{"compound": "NbSe2 (0001) deposited on 6H SiC (0001)B", "method": "r2SCAN+rVV10", "remark": "this method failed a lab check: work of separation", "work of separation [J/m2]": 1.03}
{"compound": "AlMnMo", "space_group": "I4mm", "method": "MACE-MPA-0 (machine-learned potential)", "lowest q = 0 optical phonon frequency ν_opt (minus sign if imaginary) [cm^-1]": 163.9}